Calculated properties

[r2SCAN+rVV10] Au2S4Sc2Sn in P-3m1: unit cell volume = 188.5 Å³, number of formula units Z = 1
[PET-OMat-S (machine-learned potential)] HfP2Pd2 in P-3m1: unit cell volume (Z = 1) = 82.71 Å³